formula & space group & theory & result \\
\hline
orthorhombic Na2Mg3Pb2 & #72 & DFT-r2SCAN & cell volume (28 atoms) 719.6 Å³ \\
orthorhombic NdCo2In & #51 & DFT-PBEsol & cell volume 141.9 Å³; number of atoms in the cell 8; volume per atom 17.74 Å³ \\
LaMgNiZn2 & Imm2 & DFT-r2SCAN & cell volume 194.4 Å³; number of atoms in the cell 10 \\
In2Ga2S3Te & Cm & SevenNet-0+D3(BJ) (machine-learned potential) & cell volume (16 atoms) 411.1 Å³ \\
trigonal GeCSi2O8 & #143 & PET-OMAD-S (machine-learned potential) & cell volume 164.5 Å³; number of formula units Z 1; volume per atom 13.71 Å³ \\
cubic ScPb2TaO6 & #225 & DFT-PBEsol & cell volume 533.3 Å³; number of atoms in the cell 40; volume per atom 13.33 Å³ \\
orthorhombic SrI2 & #29 & r2SCAN+rVV10 & cell volume 501.1 Å³; number of formula units Z 4; volume per atom 41.76 Å³ \\
trigonal InGaSb2 & #156 & WC & cell volume 128.6 Å³; number of formula units Z 1 \\
orthorhombic Al3B2As5 & #44 & DFT (LDA) & cell volume 371.9 Å³; number of formula units Z 2 \\
AuCu3-type YSn3 & #221 & DFT-r2SCAN & cell volume 103.4 Å³; number of formula units Z 1 \\
ScAgPdIn & F-43m & optB88-vdW & cell volume (Z = 4) 296.3 Å³; volume per atom 18.52 Å³ \\
orthorhombic Fe4CoNi3Pt4 & #44 & EAM (force field) & cell volume (24 atoms) 282.9 Å³; volume per atom 11.79 Å³ \\
tetragonal HfZr2Zn3 & #123 & DFT (LDA) & cell volume (6 atoms) 102.3 Å³; volume per atom 17.04 Å³ \\
wurtzite CdTe & P63mc & DFT-r2SCAN & cell volume (4 atoms) 141.3 Å³ \\
tetragonal Co2MnO4 & #82 & r2SCAN+U & cell volume 185.5 Å³; number of formula units Z 2 \\
tetragonal Sr2RuPt3Si4 & #115 & r2SCAN+rVV10 & cell volume (Z = 1) 178.6 Å³ \\